Calculated properties

Ba4SeS2Te [Pmmm, no. 47] | PBEsol | cell volume 282.0 Å³ | number of atoms in the cell 8
platinum monoboride [Cmcm, no. 63] | PET-OMat-S (machine-learned potential) | unit cell volume 88.27 Å³ | number of atoms in the cell 8
KLi2Bi [R-3m, no. 166] | PBEsol | unit cell volume (hexagonal axes) 343.1 Å³ | number of formula units Z 3
Ga2SiTe [I-42d, no. 122] | PBE | unit cell volume (16 atoms) 426.9 Å³ | volume per atom 26.68 Å³
Np2O2Cl5 [Cmmm, no. 65] | r2SCAN+rVV10 | unit-cell volume 463.7 Å³ | number of formula units Z 2
Mo6RuAs [Pm-3] | r²SCAN | conventional cell volume (Z = 1) 121.1 Å³ | volume per atom 15.14 Å³
CrGa3 [I4/mmm, no. 139] | HSE06 (remark: not the ground state; doubtful) | conventional cell volume 259.7 Å³ | number of formula units Z 4 | volume per atom 16.23 Å³
GeSc2Te4 [I-4m2, no. 119] | PBEsol | unit-cell volume 391.5 Å³ | number of formula units Z 2
Gd2Co12P7 [P-6, no. 174] | r²SCAN | unit cell volume (21 atoms) 250.9 Å³
Pb2AlNbO6 [Fm-3m, no. 225] | r2SCAN+rVV10 | unit cell volume 479.1 Å³ | number of atoms in the cell 40
Li6Mn2CoO6 [C2/c, no. 15] | PBE+U | volume of the conventional unit cell (60 atoms) 611.4 Å³
andradite (Ca3Fe2Si3O12) | HSE06+D3 | unit-cell volume (Z = 8) 1717 Å³